CrPa2Si2 (space group #71) was studied in PET-OMat, harmonic, at constant volume, on a structure that the potential relaxed and DFT didn't, where its harmonic heat capacity at 298 K by a learned potential equals 113.0 J/(mol K). Within a learned potential, harmonic, at constant volume, without any electrons' part, on a structure that the potential relaxed and DFT didn't, SnGe2N4 (space group #166) is found to have a harmonic heat capacity at 298 K by a learned potential of 117.6 J/(mol K). Zn3MgSr3 (space group #44) was studied in a learned potential, harmonic, at constant volume, without any electrons' part, on a structure that the potential relaxed and DFT didn't, where its harmonic heat capacity at 298 K by a learned potential equals 170.8 J/(mol K). LiBC4N4 (space group P-43m) was studied in a learned potential, harmonic, at constant volume, without any electrons' part, on a structure that the potential relaxed and DFT didn't, where its harmonic heat capacity at 298 K by a learned potential equals 161 J/(mol K). Within PET-OMat, harmonic, at constant volume, on a structure that the potential relaxed and DFT didn't, Ni2TeS2 (space group P3) is found to have a harmonic heat capacity at 298 K by a learned potential of 113.0 J/(mol K). Within a learned potential, harmonic, at constant volume, on a structure that the potential relaxed and DFT didn't, FeLi4Si2O7 (space group #9) is found to have a harmonic heat capacity at 298 K by a learned potential of 232 J/(mol K). V24Sc6C25 (space group #12) was studied in a learned potential, harmonic, at constant volume, without any electrons' part, on a structure that the potential relaxed and DFT didn't, where its harmonic heat capacity at 298 K by a learned potential equals 941 J/(mol K). Within PET-MAD, harmonic, at constant volume, on a structure that the potential relaxed and DFT didn't, TiCuO2 (space group #51) is found to have a harmonic heat capacity at 298 K by a learned potential of 80.0 J/(mol K). ZnCd2Se3 (space group #36) was studied in a learned potential, harmonic, at constant volume, on a structure that the potential relaxed and DFT didn't, where its harmonic heat capacity at 298 K by a learned potential equals 142.8 J/(mol K). Within a learned potential, harmonic, at constant volume, without any electrons' part, on a structure that the potential relaxed and DFT didn't, Zr4BaTe8 (space group #166) is found to have a harmonic heat capacity at 298 K by a learned potential of 315 J/(mol K). Nb8Si (space group C2/m) was studied in PET-MAD, harmonic, at constant volume, on a structure that the potential relaxed and DFT didn't, where its harmonic heat capacity at 298 K by a learned potential equals 210.6 J/(mol K). Na2MgMnF6 (space group Pca21) was studied in a learned potential, harmonic, at constant volume, on a structure that the potential relaxed and DFT didn't, where its harmonic heat capacity at 298 K by a learned potential equals 215 J/(mol K).